Simulation summary

1. Zn(O2)Cl2 (space group #2): r2SCAN+rVV10 energy above hull 16 meV/atom, cohesive energy 2.87 eV/atom, density 2.88 g/cm³
2. PbSi4C2Ge3 (space group #44): HSE06 formation energy 0.33 eV per atom
3. Ni2AgSi4 (nickel silver silicide) (space group #166): r²SCAN elastic constant (C11) 247 GPa, elastic constant (C12) 113 GPa, elastic constant (C13) 62.6 GPa, elastic constant (C33) 273 GPa, elastic constant (C44) 38.3 GPa, elastic constant (C14) 0.5 GPa
4. Ba4AuAsO (space group #63): r2SCAN+rVV10 (remark: metallic, and in good metals electrons carry most of the heat) bulk over shear modulus 2.31, longitudinal sound speed 3.21 km/s, transverse sound speed 1.68 km/s, mean sound speed 1.88 km/s, Debye temperature 175 K, minimum lattice thermal conductivity 0.36 W/(m K)
5. SrPrIO6 (space group #163): r²SCAN electron effective mass 0.72 electron masses
6. Sn2PtS5Se (space group #8), 2D sheet, 2-layer: r2SCAN+D3(BJ) theoretical band gap 1.56 eV
7. Sc3Ir3Ge2B (space group P-62m): r²SCAN reflectance (450 nm) 40 %, reflectance (550 nm) 51 %, reflectance (633 nm) 56 %, reflectance (650 nm) 58 %
8. ZrRu3C (zirconium ruthenium carbide) (space group #221): r²SCAN highest phonon frequency 727 cm-1, mean phonon frequency 260 cm-1, Debye temperature of the mean phonon frequency 499 K, widest phonon gap 128 cm-1, zero point energy 48.4 meV/atom, isochoric specific heat at 298 K 0.262 J/(g K)